Simulation summary

When Cd3BeTe4 in I-42m is calculated with r2SCAN+rVV10, the phonon free energy F_ph(50 K) is 25 meV per atom, the phonon free energy F_ph(100 K) is 18 meV per atom, the phonon free energy F_ph(200 K) is -10 meV per atom, the phonon free energy F_ph(298 K) is -48 meV per atom, the phonon free energy F_ph(600 K) is -209 meV per atom and the phonon free energy F_ph(1000 K) is -482 meV per atom. We ran r2SCAN+rVV10 on CdS (cadmium(II) sulfide) in P6_3mc and found that its phonon free energy F_ph(50 K) is 31 meV per atom, its phonon free energy F_ph(100 K) is 26 meV per atom, its phonon free energy F_ph(200 K) is 3 meV per atom, its phonon free energy F_ph(298 K) is -29 meV per atom, its phonon free energy F_ph(600 K) is -172 meV per atom and its phonon free energy F_ph(1000 K) is -420 meV per atom. When K3ReO2(CN)4 in P-1 is calculated with r2SCAN, the phonon free energy F_ph(50 K) is 81 meV per atom, the phonon free energy F_ph(100 K) is 78 meV per atom, the phonon free energy F_ph(200 K) is 62 meV per atom, the phonon free energy F_ph(298 K) is 39 meV per atom, the phonon free energy F_ph(600 K) is -69 meV per atom and the phonon free energy F_ph(1000 K) is -265 meV per atom. We ran r2SCAN+rVV10 on Pb15TiO17 in Pmm2 and found that its phonon free energy F_ph(50 K) is 43 meV per atom, its phonon free energy F_ph(100 K) is 38 meV per atom, its phonon free energy F_ph(200 K) is 19 meV per atom, its phonon free energy F_ph(600 K) is -137 meV per atom and its phonon free energy F_ph(1000 K) is -364 meV per atom. We ran r2SCAN on Ca2MnGaS5 in Cmc2_1 and found that its phonon free energy F_ph(50 K) is 38 meV per atom, its phonon free energy F_ph(100 K) is 35 meV per atom, its phonon free energy F_ph(200 K) is 20 meV per atom, its phonon free energy F_ph(298 K) is -6 meV per atom, its phonon free energy F_ph(600 K) is -126 meV per atom and its phonon free energy F_ph(1000 K) is -344 meV per atom. We ran r2SCAN+rVV10 on WMo3Te4S4 in P-6m2 and found that its phonon free energy F_ph(50 K) is 40 meV per atom, its phonon free energy F_ph(100 K) is 37 meV per atom, its phonon free energy F_ph(200 K) is 22 meV per atom, its phonon free energy F_ph(298 K) is -3 meV per atom, its phonon free energy F_ph(600 K) is -121 meV per atom and its phonon free energy F_ph(1000 K) is -336 meV per atom. When HgI2-type zinc(II) chloride is calculated with r2SCAN+rVV10, the phonon free energy F_ph(50 K) is 31 meV per atom, the phonon free energy F_ph(100 K) is 26 meV per atom, the phonon free energy F_ph(200 K) is 5 meV per atom, the phonon free energy F_ph(298 K) is -27 meV per atom, the phonon free energy F_ph(600 K) is -167 meV per atom and the phonon free energy F_ph(1000 K) is -411 meV per atom. We ran r2SCAN+rVV10 on Zn(AsF6)2 in P-1 and found that its phonon free energy F_ph(50 K) is 64 meV per atom, its phonon free energy F_ph(100 K) is 62 meV per atom, its phonon free energy F_ph(200 K) is 51 meV per atom, its phonon free energy F_ph(298 K) is 32 meV per atom, its phonon free energy F_ph(600 K) is -61 meV per atom and its phonon free energy F_ph(1000 K) is -240 meV per atom.